tetragonal barium tungsten oxide by a learned potential, Reuss's bound at 300 K, on a structure that the potential relaxed and DFT didn't → MLIP-predicted bulk modulus (Reuss average) at 300 K 63.4 GPa [measured: bulk modulus 57 GPa]